r2SCAN shifted to the HSE06 gap + spin-orbit coupling gives Ag2HgSnTe3S in Cm a refractive index in the long-wavelength limit of 3.45, an electronic part of the relative permittivity (ε_el) of 11.9, an optical constant n at 589 nm of 3.13, an optical birefringence (λ → ∞) of 0.289, a birefringence value (Δn) at λ = 589 nm of 0.345 and a direct absorption edge (α = 1 μm⁻¹) of 0.47 eV.
LDA gives MnPtNi₆ in P4/mmm, No. 123 (periodic 2/2 multilayer) a magnetization M of 0.73 μ_B/atom.
r2SCAN gives Mg₃AgGa₄ in Immm, No. 71 a 450 nm reflectance of 77 %, a 550 nm reflectance of 75 %, a 633 nm reflectance of 78 % and a 650 nm reflectance of 78 %.
r2SCAN+rVV10 predicts that Tl2AgNbSe4 in Fddd has a Tl 6s electron count per atom (filled states) of 1.9, an occupied Tl 6s band centre relative to the VBM of -4.40 eV, a Tl 6p electron count per atom (filled states) of 0.9, an Ag 4d electron count per atom (filled states) of 9.7, an occupied Ag 4d band centre relative to the VBM of -3.75 eV and a Nb 4d electron count per atom (filled states) of 4.0.
PBEsol+DMFT predicts that SiMnSe₄ in C2/m, No. 12 (under biaxial strain of +1% in the (100) plane, other dimensions fixed) has a max. long-lived d moment (PM state) of 3.166 μ_B and a largest instantaneous d-shell moment m_inst of 3.398 μ_B.
HSE06 gives Li₄InF₇ in F-43m, No. 216 a calculated E_gap of 8.11 eV.
r2SCAN predicts that the (110) surface of Cu2In2SeS3 in C2 (ending in S over In, from the bulk band edges) has a surface electron affinity (EA) of 5.01 eV.
HSE12s predicts that a (100)-oriented surface of FeIr₂ in C2/m, No. 12 (film 14.0 angstroms in thickness) (remark: not the ground state) has a calculated E_gap of 0.00 eV.